Task: estimate the r2SCAN+SOC result for Nb$_3$Pd intermetallic (Cmmm, orthorhombic).
Answer: cell volume V (8 atoms) 136.7 Å³ and volume per atom 17.09 Å³

Q: What does r2SCAN+D3(BJ) give for Li9PN2 (R-3m)?
A: The unit-cell volume (hexagonal axes) is 482.4 Å³, the number of formula units Z is 3 and the volume per atom is 13.40 Å³.

Task: estimate the r2SCAN meta-GGA result for YIn3O6 (R-3).
Answer: volume of the unit cell (hexagonal axes, Z = 6) 790.8 Å³

Task: estimate the r2SCAN+rVV10 result for NaCdSb (Pnma).
Answer: unit-cell volume 316.9 Å³ and number of formula units Z 4

Task: estimate the r2SCAN meta-GGA result for Fe$_5$Zn$_4$ intermetallic (I4/mmm, tetragonal).
Answer: unit cell volume (18 atoms) 225.4 Å³ and volume per atom 12.52 Å³

Task: estimate the PET-MAD-S 1.6 (machine-learned potential) result for AgPbBr$_2$Cl (Pm, monoclinic).
Answer: unit cell volume 181.0 Å³ and number of atoms in the cell 5

Task: estimate the r2SCAN+rVV10 result for Ba$_3$CeTiS$_6$ (barium cerium titanium sulfide) (R$\bar{3}$c, rhombohedral).
Answer: unit cell volume (hexagonal axes, 66 atoms) 1738 Å³

Q: What does GGA-PBEsol give for HfZrTi2Se8 (P422)?
A: The unit cell volume (12 atoms) is 265.1 Å³.

Q: What does r2SCAN meta-GGA give for alpha′-Ag$_3$In?
A: The conventional cell volume is 73.48 Å³, the number of atoms in the cell is 4 and the volume per atom is 18.37 Å³.

Task: estimate the AM05 result for Cr$_2$MoO$_9$ (chromium molybdenum oxide) (P$\bar{3}$m1, trigonal).
Answer: unit-cell volume 146.4 Å³ and number of atoms in the cell 12

Q: What does GGA-PBEsol give for PtAgF$_6$ (platinum silver fluoride) (C2/m, monoclinic)?
A: The unit cell volume is 240.0 Å³ and the number of formula units Z is 2.

Q: What does r2SCAN meta-GGA give for Ba$_3$In$_2$O$_5$Se (P4/mmm, tetragonal)?
A: The conventional cell volume (Z = 1) is 208.8 Å³.

Q: What does DFT-LDA give for Ag$_2$Hf$_2$O$_5$ (silver hafnium oxide) (P4/mmm, tetragonal)?
A: The cell volume V (9 atoms) is 121.7 Å³ and the volume per atom is 13.53 Å³.

Task: estimate the DFT-LDA result for NiO2 (P63mc).
Answer: unit cell volume 55.78 Å³, number of atoms in the cell 6 and volume per atom 9.297 Å³

Q: What does r2SCAN meta-GGA give for Fe3Zn10 (Fmm2)?
A: The unit cell volume (Z = 8) is 1416 Å³.

Q: What does HSE06 hybrid DFT give for NbVO5 (Pna21)?
A: The unit-cell volume (28 atoms) is 456.7 Å³.

Q: What does r2SCAN meta-GGA give for MgZnF$_4$ (magnesium zinc fluoride) (P2$_1$/c, monoclinic)?
A: The volume of the conventional unit cell is 134.3 Å³ and the number of atoms in the cell is 12.

Q: What does rev-vdW-DF2 give for κ-Fe$_3$AlC (Pm$\bar{3}$m, cubic)?
A: The unit cell volume is 52.19 Å³ and the number of atoms in the cell is 5.

Task: estimate the r2SCAN meta-GGA result for Sc4PdPt3Zn2 (Cm).
Answer: unit cell volume 359.9 Å³ and number of formula units Z 2

Q: What does MACE-MPA-0+D3(BJ) (machine-learned potential) give for SnPtS$_4$ (tin platinum sulfide) (C2/m, monoclinic)?
A: The unit cell volume is 246.7 Å³, the number of formula units Z is 2 and the volume per atom is 20.55 Å³.

Task: estimate the HSE06 hybrid DFT result for tungsten carbide (Cmcm, orthorhombic).
Answer: unit cell volume (Z = 4) 89.53 Å³ and volume per atom 11.19 Å³

Q: What does r2SCAN meta-GGA give for MoAlB$_4$ (molybdenum aluminum boride) (P6/mmm, hexagonal)?
A: The unit-cell volume is 51.50 Å³ and the number of formula units Z is 1.

Q: What does GGA-PBE give for TiWC (titanium tungsten carbide) (P3m1, trigonal)?
A: The unit cell volume is 37.91 Å³, the number of formula units Z is 1 and the volume per atom is 12.64 Å³.

Task: estimate the r2SCAN meta-GGA result for Au$_2$NiIn intermetallic (I4/mmm, tetragonal).
Answer: cell volume V (8 atoms) 131.5 Å³